DFT results

formula & space group & theory & result \\
\hline
Bi2ClO4Tm & P4/mmm & r2SCAN & rms vibrational amplitude of chlorine in the c direction at 298 K 0.136 Å; r.m.s. amplitude of thermal vibration of Cl transverse to the c-axis at T = 298 K 0.124 Å \\
AsAuO4 & C2/c & r2SCAN & rms vibrational amplitude of Au in the a direction at 298 K 0.089 Å; rms displacement u_rms of Au along [010] at T = 298 K 0.106 Å; rms vibrational amplitude of gold in the c direction at 298 K 0.086 Å; rms vibrational amplitude of As in the a direction at 298 K 0.082 Å; rms displacement u_rms of As along [010] at T = 298 K 0.108 Å; rms vibrational amplitude of arsenic in the c direction at 298 K 0.084 Å \\
cesium tetrathiotungstate & Pnma & r²SCAN+rVV10 & rms vibrational amplitude of S in the a direction at 298 K 0.162 Å; rms displacement u_rms of S along [010] at T = 298 K 0.164 Å; rms vibrational amplitude of sulfur in the c direction at 298 K 0.175 Å \\
CrCsO7P2 & P2_1/c & r²SCAN+U & rms vibrational amplitude of Cs in the a direction at 298 K 0.120 Å; rms displacement u_rms of Cs along [010] at T = 298 K 0.128 Å; rms vibrational amplitude of cesium in the c direction at 298 K 0.123 Å; rms vibrational amplitude of Cr in the a direction at 298 K 0.065 Å; rms displacement u_rms of Cr along [010] at T = 298 K 0.060 Å; rms vibrational amplitude of chromium in the c direction at 298 K 0.065 Å \\
BaCF & C2/m & r2SCAN & rms vibrational amplitude of Ba in the a direction at 298 K 0.100 Å; rms displacement u_rms of Ba along [010] at T = 298 K 0.105 Å; rms vibrational amplitude of barium in the c direction at 298 K 0.116 Å; rms vibrational amplitude of C in the a direction at 298 K 0.135 Å; rms displacement u_rms of C along [010] at T = 298 K 0.147 Å; rms vibrational amplitude of carbon in the c direction at 298 K 0.127 Å \\
B3KO9Sr4 & Ama2 & r2SCAN & rms vibrational amplitude of B in the a direction at 298 K 0.078 Å; rms displacement u_rms of B along [010] at T = 298 K 0.084 Å; rms vibrational amplitude of boron in the c direction at 298 K 0.081 Å; rms vibrational amplitude of O in the a direction at 298 K 0.104 Å; rms displacement u_rms of O along [010] at T = 298 K 0.105 Å; rms vibrational amplitude of oxygen in the c direction at 298 K 0.093 Å \\
stranskiite (As2CuO8Zn2) & - & r2SCAN & rms vibrational amplitude of As in the a direction at 298 K 0.068 Å; rms displacement u_rms of As along [010] at T = 298 K 0.078 Å; rms vibrational amplitude of arsenic in the c direction at 298 K 0.082 Å; rms vibrational amplitude of O in the a direction at 298 K 0.093 Å; rms displacement u_rms of O along [010] at T = 298 K 0.099 Å; rms vibrational amplitude of oxygen in the c direction at 298 K 0.109 Å \\
FLa3O8Si2 & C2/c & r2SCAN & rms vibrational amplitude of O in the a direction at 298 K 0.096 Å; rms displacement u_rms of O along [010] at T = 298 K 0.089 Å; rms vibrational amplitude of oxygen in the c direction at 298 K 0.088 Å; rms vibrational amplitude of F in the a direction at 298 K 0.108 Å; rms displacement u_rms of F along [010] at T = 298 K 0.105 Å; rms vibrational amplitude of fluorine in the c direction at 298 K 0.150 Å \\
europium(II) chloride fluoride & P4/nmm & r2SCAN & rms vibrational amplitude of europium in the c direction at 298 K 0.098 Å; r.m.s. amplitude of thermal vibration of Eu transverse to the c-axis at T = 298 K 0.090 Å; rms vibrational amplitude of chlorine in the c direction at 298 K 0.107 Å; r.m.s. amplitude of thermal vibration of Cl transverse to the c-axis at T = 298 K 0.110 Å; rms vibrational amplitude of fluorine in the c direction at 298 K 0.106 Å; r.m.s. amplitude of thermal vibration of F transverse to the c-axis at T = 298 K 0.102 Å \\
FeNd3O6 & Cmc2_1 & r²SCAN+U & rms vibrational amplitude of Nd in the a direction at 298 K 0.068 Å; rms displacement u_rms of Nd along [010] at T = 298 K 0.069 Å; rms vibrational amplitude of neodymium in the c direction at 298 K 0.067 Å; rms vibrational amplitude of Fe in the a direction at 298 K 0.078 Å; rms displacement u_rms of Fe along [010] at T = 298 K 0.072 Å; rms vibrational amplitude of iron in the c direction at 298 K 0.062 Å \\
AlCu2MnTe4 & I-42m & r²SCAN+rVV10 & rms vibrational amplitude of tellurium in the c direction at 298 K 0.117 Å; r.m.s. amplitude of thermal vibration of Te transverse to the c-axis at T = 298 K 0.119 Å \\
KGeH & P21/m & r²SCAN+rVV10 & rms vibrational amplitude of K in the a direction at 298 K 0.161 Å; rms displacement u_rms of K along [010] at T = 298 K 0.150 Å; rms vibrational amplitude of potassium in the c direction at 298 K 0.150 Å; rms vibrational amplitude of Ge in the a direction at 298 K 0.135 Å; rms displacement u_rms of Ge along [010] at T = 298 K 0.124 Å; rms vibrational amplitude of germanium in the c direction at 298 K 0.128 Å \\